r2SCAN meta-GGA gives O₁₂Rb₂Te₃Zr (space group R-3m, no. 166) a minimum Te–O interatomic distance of 1.87 Å, a minimum Zr–O interatomic distance of 2.07 Å and a minimum Rb–O interatomic distance of 3.16 Å.

r2SCAN meta-GGA gives CrGaMn₂ (space group P4/mmm, no. 123) a minimum Mn–Cr interatomic distance of 2.67 Å and a minimum Mn–Ga interatomic distance of 2.67 Å.

r2SCAN meta-GGA gives Mg4CuAg3 (space group P4/mmm) a minimum Mg–Cu interatomic distance of 2.74 Å and a minimum Mg–Ag interatomic distance of 2.85 Å.

r2SCAN meta-GGA predicts that BaMgSn (space group P6₃/mmc, no. 194) has a minimum Mg–Sn interatomic distance of 2.89 Å and a minimum Ba–Mg interatomic distance of 3.77 Å.

r2SCAN+rVV10 gives Br₆K₄Sr (space group R-3c, no. 167) a minimum Sr–Br interatomic distance of 2.98 Å and a minimum K–Br interatomic distance of 3.27 Å.

r2SCAN meta-GGA predicts that AuPt₃Sb₄Sr₂ (space group P-4m2, no. 115) has a minimum Pt–Sb interatomic distance of 2.63 Å, a minimum Au–Sb interatomic distance of 2.76 Å and a minimum Sr–Pt interatomic distance of 3.51 Å.

r2SCAN meta-GGA predicts that Ca₄GaIn (space group C2/c, no. 15) has a d_NN(Ga–Ga) of 3.02 Å, a minimum Ca–Ga interatomic distance of 3.07 Å and a minimum Ca–In interatomic distance of 3.30 Å.

r2SCAN meta-GGA gives Mn₂RuV₃ (space group P4/mmm, no. 123) a minimum V–Mn interatomic distance of 2.58 Å and a minimum V–Ru interatomic distance of 2.60 Å.

r2SCAN meta-GGA gives L12 Pt₃Zn a d_NN(Pt–Pt) of 2.75 Å and a minimum Pt–Zn interatomic distance of 2.75 Å.

r2SCAN meta-GGA predicts that MnRhRuSb (space group F-43m, no. 216) has a minimum Mn–Rh interatomic distance of 2.70 Å, a minimum Mn–Ru interatomic distance of 2.70 Å and a minimum Ru–Sb interatomic distance of 2.70 Å.

r2SCAN meta-GGA predicts that AuMg₆Pd₂ (space group P4₂/mnm, no. 136) has a minimum Mg–Au interatomic distance of 2.71 Å and a minimum Mg–Pd interatomic distance of 2.81 Å.

r2SCAN meta-GGA predicts that Ca₂CuGe₄Rh₃ (space group P-4m2, no. 115) has a minimum Rh–Ge interatomic distance of 2.45 Å, a minimum Cu–Ge interatomic distance of 2.46 Å and a minimum Ca–Rh interatomic distance of 3.22 Å.

r2SCAN meta-GGA predicts that AuCoFe₂N (space group P4/mmm, no. 123) has a minimum Fe–N interatomic distance of 1.93 Å, a minimum Co–N interatomic distance of 1.94 Å and a minimum Co–Au interatomic distance of 2.73 Å.

r2SCAN meta-GGA gives Ba₄O₁₂Ru₃Sm (space group Cm, no. 8) a minimum Ru–O interatomic distance of 1.91 Å, a minimum Sm–O interatomic distance of 2.26 Å and a minimum Ba–O interatomic distance of 2.73 Å.

r2SCAN meta-GGA predicts that Sc6C2AsS3 (space group C2/m) has a minimum Sc–C interatomic distance of 2.31 Å, a minimum Sc–S interatomic distance of 2.54 Å and a minimum Sc–As interatomic distance of 2.59 Å.

r2SCAN meta-GGA gives GaPdSb (space group P4₂/mmc, no. 131) a minimum Pd–Ga interatomic distance of 2.72 Å and a minimum Pd–Sb interatomic distance of 2.72 Å.

r2SCAN+rVV10 gives GdRb₂S₄Y (space group P-3m1, no. 164) a minimum Y–S interatomic distance of 2.77 Å, a minimum Gd–S interatomic distance of 2.78 Å and a minimum Rb–S interatomic distance of 3.30 Å.

r2SCAN meta-GGA gives AgBaPd (space group C2/m, no. 12) a minimum Pd–Ag interatomic distance of 2.76 Å and a minimum Ba–Pd interatomic distance of 3.06 Å.

r2SCAN meta-GGA predicts that Ce₂N₃Os (space group Immm, no. 71) has a minimum Os–N interatomic distance of 1.90 Å and a minimum Ce–N interatomic distance of 2.30 Å.

r2SCAN meta-GGA predicts that Ag₂Ba₆PdPt (space group P2₁/c, no. 14) has a minimum Ba–Pt interatomic distance of 3.10 Å, a minimum Ba–Pd interatomic distance of 3.14 Å and a minimum Ba–Ag interatomic distance of 3.44 Å.

r2SCAN meta-GGA predicts that Ce2Al2Sn (space group Cmcm) has a d_NN(Al–Al) of 2.52 Å, a minimum Al–Sn interatomic distance of 2.71 Å, a minimum Ce–Sn interatomic distance of 3.27 Å and a minimum Ce–Al interatomic distance of 3.34 Å.

r2SCAN meta-GGA gives CrMgS₄V (space group Imma, no. 74) a minimum Mg–S interatomic distance of 2.42 Å, a minimum Cr–S interatomic distance of 2.43 Å and a minimum V–S interatomic distance of 2.44 Å.

r2SCAN+rVV10 predicts that OsSe₂ (space group C2/m, no. 12) has a minimum Os–Se interatomic distance of 2.38 Å.

r2SCAN+rVV10 predicts that C24H20N2O6 (space group P-1) has a minimum H–O interatomic distance of 1.01 Å, a minimum C–H interatomic distance of 1.08 Å, a minimum C–O interatomic distance of 1.24 Å, a minimum C–N interatomic distance of 1.34 Å and a d_NN(C–C) of 1.38 Å.

r2SCAN meta-GGA gives Ag₂Ba₃InSr₃ (space group P-62m, no. 189) a minimum Sr–Ag interatomic distance of 3.32 Å, a minimum Sr–In interatomic distance of 3.58 Å and a minimum Ba–In interatomic distance of 3.60 Å.

r2SCAN meta-GGA predicts that Ni₂Y₇Zn (space group P4/mbm, no. 127) has a minimum Y–Ni interatomic distance of 2.78 Å and a minimum Y–Zn interatomic distance of 3.12 Å.

r2SCAN meta-GGA predicts that AcAs2O6Cl (space group C2/c) has a minimum As–O interatomic distance of 1.63 Å, a minimum Ac–O interatomic distance of 2.47 Å and a minimum Ac–Cl interatomic distance of 2.89 Å.

r2SCAN meta-GGA gives CCoMn₂Sn (space group C2/m, no. 12) a minimum Co–C interatomic distance of 1.98 Å, a minimum Mn–C interatomic distance of 2.02 Å and a minimum Mn–Sn interatomic distance of 2.77 Å.

r2SCAN+U gives ZnV2O4 (space group P1) a minimum V–O interatomic distance of 1.90 Å and a minimum Zn–O interatomic distance of 1.96 Å.

r2SCAN meta-GGA predicts that Cr₄GaGeN₂ (space group P-6m2, no. 187) has a minimum Cr–N interatomic distance of 2.02 Å, a minimum Cr–Ge interatomic distance of 2.59 Å and a minimum Cr–Ga interatomic distance of 2.67 Å.

r2SCAN meta-GGA predicts that CuHoO₃ (space group Pbcm, no. 57) has a minimum Cu–O interatomic distance of 1.80 Å and a minimum Ho–O interatomic distance of 2.28 Å.

r2SCAN meta-GGA predicts that BiMg₁₄Mn (space group Amm2, no. 38) has a d_NN(Mg–Mg) of 3.09 Å, a minimum Mg–Mn interatomic distance of 3.11 Å and a minimum Mn–Bi interatomic distance of 3.16 Å.